{"formula": "SrCaGe", "sg": "Pnma", "xc": "G0W0@r2SCAN", "G₀W₀ valence-band complexity factor": 4.0, "G₀W₀ quasiparticle hole mass in the direction of smallest mass [m_0]": 0.25, "maximum directional hole effective mass (G₀W₀) [m_0]": 3.90, "assured hole complexity factor (G0W0)": 4.0, "assured DOS mass md* for holes from G₀W₀ [m_0]": 1.28}
{"formula": "cubic Y12Ni6Zn", "sg": "No. 204", "xc": "r2SCAN", "magnetisation μ0M [T]": 0.047, "spin polarization of the density of states at the Fermi level [%]": -3}
{"formula": "rhombohedral lanthanum aluminate", "case": "vacancy–Ca defect pair (V(La)–Ca(La))", "xc": "HSE06", "remark": "the host may rearrange around Ca_La–v_La(+1); a lower state of Ca_La–v_La(+1) may be missing", "total magnetisation (charge state +1) [μ_B]": 1}
{"formula": "Fe2Ir4Au3", "sg": "C2/m", "xc": "r2SCAN", "net spin moment [μB/atom]": 0.93}